r2SCAN+rVV10 predicts that CaLu₂Po₄ (P2/m, #10) has a density ρ of 8.27 g/cm3, a signed distance to the hull of all other phases (positive above) of 15 meV per atom and an E_coh per atom of 4.33 eV per atom.
DFT-PBE gives BaGeOS₂ (P2₁2₁2₁, #19) a density ρ of 3.63 g/cm3, a signed distance to the hull of all other phases (positive above) of -14 meV per atom and an E_coh per atom of 4.52 eV per atom. Experiment gives it a density of 3.848 g/cm³ (orthorhombic, calculated from X-ray cell).